Calculations on Y6InP2S3 (No. 12) with r2SCAN meta-GGA yield a DOS at the Fermi level of 0.29 per eV per atom.

Calculations on YHf2P3 (Immm) with r2SCAN meta-GGA yield a DOS at the Fermi level of 0.32 per eV per atom.

Calculations on SrCa3Mg3 (Cmmm) with r2SCAN meta-GGA yield a DOS at the Fermi level of 0.73 per eV per atom.

Calculations on Mn3P2 (manganese(II) phosphide) (No. 62) with r2SCAN meta-GGA yield a DOS at the Fermi level of 0.38 per eV per atom.

With r2SCAN meta-GGA, we obtain for MgAg12In6 (No. 148) a DOS at the Fermi level of 0.32 per eV per atom.

With r2SCAN meta-GGA, we obtain for BaSrGa2Si2 (P-3m1) a DOS at the Fermi level of 0.37 per eV per atom.

With r2SCAN meta-GGA, we obtain for VMo4Ir5 (No. 123) a DOS at the Fermi level of 0.59 per eV per atom.

Calculations on YCuSn (No. 62) with r2SCAN meta-GGA yield a DOS at the Fermi level of 0.30 per eV per atom.

Calculations on Y2Cu3ZnAl4 (P-4m2) with r2SCAN meta-GGA yield a DOS at the Fermi level of 0.43 per eV per atom.

Calculations on LiRhCu6 (No. 187) with r2SCAN meta-GGA yield a DOS at the Fermi level of 0.43 per eV per atom.

With r2SCAN meta-GGA, we obtain for MgWIr2 (P4/mmm) a DOS at the Fermi level of 0.45 per eV per atom.

Calculations on PtCuAl3 (P21/m) with r2SCAN meta-GGA yield a DOS at the Fermi level of 0.28 per eV per atom.

Calculations on ScCu2Zn2Ga2 (No. 12) with r2SCAN meta-GGA yield a DOS at the Fermi level of 0.27 per eV per atom.

Calculations on Y3Pd2Au3 (No. 189) with r2SCAN meta-GGA yield a DOS at the Fermi level of 0.62 per eV per atom.

Calculations on Co3Be2Ge (P-3m1) with r2SCAN meta-GGA yield a DOS at the Fermi level of 0.25 per eV per atom.

With r2SCAN meta-GGA, we obtain for Sr2Cu15Zn2 (No. 166) a DOS at the Fermi level of 0.33 per eV per atom.